compound & symmetry & functional & result \\
\hline
NaCl-type cesium hydride & - & r²SCANh & volume of the conventional unit cell (Z = 4) 259.7 Å³ \\
cubic MnFeCoSn & F-43m & PET-OMat-S (machine-learned potential) & unit cell volume 212.0 Å³; number of formula units Z 4; volume per atom 13.25 Å³ \\
rhombohedral ZrGeC2 & R3m & GGA-PBEsol & unit cell volume (hexagonal axes, 12 atoms) 168.9 Å³; volume per atom 14.08 Å³ \\
trigonal In3BN4 & P3m1 & GFN1-xTB (tight binding) & volume of the conventional unit cell 115.2 Å³; number of atoms in the cell 8 \\
trigonal CsLiPtF6 & P312 & HSE06 & volume of the unit cell 164.3 Å³; number of formula units Z 1; volume per atom 18.25 Å³ \\
AgGaSe2 & P42/m & MACE-MPA-0+D3(BJ) (machine-learned potential) & volume of the unit cell 229.9 Å³; number of formula units Z 2 \\
Mo2SSe3 & C2/m & SevenNet-0+D3(BJ) (machine-learned potential) & unit cell volume 467.8 Å³; number of atoms in the cell 24; volume per atom 19.49 Å³ \\
laitakarite (Bi4Se3) & - & SCAN+rVV10 & unit cell volume (hexagonal axes, 21 atoms) 633.2 Å³; volume per atom 30.15 Å³ \\
In3Te2S & P-3m1 & r²SCAN & unit cell volume (Z = 1) 165.7 Å³ \\
monoclinic NiPtGeSi & P2_1/m & r²SCAN & volume of the conventional unit cell (Z = 2) 113.7 Å³; volume per atom 14.21 Å³ \\
tetragonal Cs4VP2F2 & I4/mmm & r²SCAN & unit cell volume 1304 Å³; number of atoms in the cell 36; volume per atom 36.23 Å³ \\
tetragonal MgZnO2 & P4/mmm & MS2 & unit cell volume (4 atoms) 38.13 Å³ \\
chalcopyrite-type LiPN2 & - & PET-OMat-S (machine-learned potential) & unit cell volume 151.7 Å³; number of atoms in the cell 16 \\
rhombohedral Rb2Rh(IO3)6 & R-3 & r²SCAN & volume of the unit cell (hexagonal axes) 1297 Å³; number of formula units Z 3 \\
SrMg3S4 & P4/mmm & r²SCAN & conventional cell volume 164.3 Å³; number of formula units Z 1 \\
triclinic C16H20INO2 & P-1 & r²SCAN+rVV10 & cell volume 764.8 Å³; number of atoms in the cell 80 \\